Computed values

Calculations on a C–vacancy defect pair (CAs–VAl) in zinc-blende AlAs with DFT (r2SCAN) (remark: C_As–v_Al(0) can rearrange into a lower defect; C_As–v_Al can rearrange into a lower defect; v_Al(+1) can rearrange into a lower defect; v_Al can rearrange into a lower defect) yield a binding energy (positive if they attract) (C_As(-1) + v_Al(+1) → C_As–v_Al(0)) of -0.03 eV. With DFT (r2SCAN), we obtain for CaMnP2 (Pnma) a volume of 19.1 Å³/atom. With DFT (r2SCAN), we obtain for Ca4IrGa12 (Im-3m) a states at Fermi level with spin-orbit coupling of 0.50 per eV per atom. Calculations on FeNpI6 (P-31m) with r2SCAN+U+rVV10 yield an other spins edge below the valence band top of 0.07 eV and an other spins edge above the conduction band bottom of 0.82 eV.